First-principles data

r2SCAN+rVV10 gives Zn3MoN4 (Pmn21) a unit cell volume (16 atoms) of 191.9 Å³ and a volume per atom of 11.99 Å³.

r2SCAN predicts that Mg3IrIn3 (P63/mmc) has a unit cell volume of 289.8 Å³ and a number of atoms in the cell of 14.